First-principles data

We ran HSE06 on Tc₂PrSrO₅N (I222) (remark: 4f levels left out) and found that its calculated minimum vertical gap between the valence and conduction bands is 1.55 eV. We ran HSE06 on AlInSb₂ (R3m) and found that its atomic volume is 32 A^3/atom. When wurtzite-derived Zn₂PN₃ is calculated with HSE06, the HSE06 Fermi surface complexity factor for electrons is 1, the effective mass m* of electrons along the axis of smallest mass from the HSE06 hybrid functional is 0.32 m_0, the HSE06 electron effective mass along the heaviest direction is 0.39 m_0, the HSE06 minimum direct CB1–CB2 splitting near the CBM is 1.89 eV, the assured n-type complexity factor calculated with the HSE06 hybrid functional is 1 and the assured electron density-of-states effective mass (HSE06) is 0.34 m_0. When IrRh₂MnO₈ (Cmmm) is calculated with r2SCAN+U, the EFG V_zz (Mn) is -4.76 ×10²¹ V/m², the abs(C_Q) for Mn is 38.0 MHz, the maximum manganese nuclear quadrupole resonance (NQR) frequency is 10.6 MHz and the EFG V_zz (Rh) is -5.50 ×10²¹ V/m². When TlSbCl₆ (C2/c) is calculated with r2SCAN+rVV10, the calculated E_g^dir (with SOC) is 2.58 eV. We ran r2SCAN+rVV10 with HSE06 band edges on orthorhombic Ba₃P₄(100) with a cubic Cu₃Au(110) overlayer (remark: this method failed a lab check: a barrier's change between two metals on one substrate) and found that its electron barrier height is 0.28 eV and its hole barrier height is 0.79 eV. When FeSi-type ZrSb is calculated with r²SCAN, the K_0 is 110 GPa. When Mg2Fe3GeSi2N8 (P1) is calculated with r²SCAN, the magnetization M is 0.2 Bohr magnetons per atom.